Computed values

La3IrSn3Ge2 (space group P-62m)
functional: r2SCAN
mean interband ε2 from 800 to 2500 nm: 35

Sc3GaB4 (space group Pmmm)
functional: r2SCAN
mean interband ε2 from 800 to 2500 nm: 23

MnIrPtGa (space group I-4m2)
functional: r2SCAN
mean interband ε2 from 800 to 2500 nm: 31

La2MgRh4Sb3 (space group P-4m2)
functional: r2SCAN
mean interband ε2 from 800 to 2500 nm: 31

Sr2GeSi (space group Amm2)
functional: r2SCAN
mean interband ε2 from 800 to 2500 nm: 8.7

Cu10GaAl6 (space group P-31m)
functional: r2SCAN
mean interband ε2 from 800 to 2500 nm: 34

CoPtS4 (space group P2/m)
functional: r2SCAN+rVV10
mean interband ε2 from 800 to 2500 nm: 17

Hf6ZnGa2 (space group P-62m)
functional: r2SCAN
mean interband ε2 from 800 to 2500 nm: 21

ScPd5Sn (space group P4/mmm)
functional: r2SCAN
mean interband ε2 from 800 to 2500 nm: 20

Hf4ZnPN2 (space group P-6m2)
functional: r2SCAN
mean interband ε2 from 800 to 2500 nm: 37

La2CoAl8 (space group P4/mmm)
functional: r2SCAN
mean interband ε2 from 800 to 2500 nm: 27

Sc2MoRu5B2 (space group P4/mbm)
functional: r2SCAN
mean interband ε2 from 800 to 2500 nm: 29

Hf2Ir5Sn (space group Pbam)
functional: r2SCAN
mean interband ε2 from 800 to 2500 nm: 25

YGe (space group I4_1/amd)
functional: r2SCAN
mean interband ε2 from 800 to 2500 nm: 21

Rh2GeAs (space group Pmc21)
functional: r2SCAN
mean interband ε2 from 800 to 2500 nm: 14

Sc6Ag5Bi (space group Immm)
functional: r2SCAN
mean interband ε2 from 800 to 2500 nm: 23

MgAu3 (space group Cmcm)
functional: r2SCAN
mean interband ε2 from 800 to 2500 nm: 55

Y3RhGa3Sn2 (space group P-62m)
functional: r2SCAN
mean interband ε2 from 800 to 2500 nm: 18

NbPd2Pt (space group Pmmn)
functional: r2SCAN
mean interband ε2 from 800 to 2500 nm: 31

Ba2Sr2Pt3 (space group C2/m)
functional: r2SCAN
mean interband ε2 from 800 to 2500 nm: 21

ScPd6Cu (space group P4/mmm)
functional: r2SCAN
mean interband ε2 from 800 to 2500 nm: 39

CaYAg6 (space group Pm-3)
functional: r2SCAN
mean interband ε2 from 800 to 2500 nm: 13

Pd5Pt6Zn (space group Immm)
functional: r2SCAN
mean interband ε2 from 800 to 2500 nm: 64

Sc6Ru5Rh (space group Immm)
functional: r2SCAN
mean interband ε2 from 800 to 2500 nm: 9.6